DFT results

We ran DFT (PBEsol) on pyrite-type MgSe2 (No. 205) (remark: without LO-TO splitting) and found that its highest phonon wavenumber at q = 0 (without LO–TO splitting) is 266 cm-1.

We ran PET-OMAD-S (machine-learned potential) on KInSe2 (No. 140) (with the lattice vectors of TlInSe2) (remark: without LO-TO splitting) and found that its highest phonon wavenumber at q = 0 (without LO–TO splitting) is 231 cm-1.